Simulation summary

When tetragonal CoNi4O5 [I4/m] is calculated with r2SCAN+U, the volume of the conventional unit cell (20 atoms) is 185.0 Å³.

When orthorhombic AlBa2Si [Amm2] is calculated with vdW-DF2, the volume of the conventional unit cell (8 atoms) is 293.6 Å³.